DFT results

AsCaIr (Cmcm); DFT (r2SCAN); Vzz(Ca): 0.79 ×10²¹ V/m²; quadrupole asymmetry parameter for calcium: 0.30; absolute value of the nuclear quadrupole coupling constant of calcium: 0.776 MHz; position of the highest-frequency peak in the calcium NQR spectrum: 0.165 MHz; Vzz(As): 5.05 ×10²¹ V/m²; quadrupole asymmetry parameter for arsenic: 0.61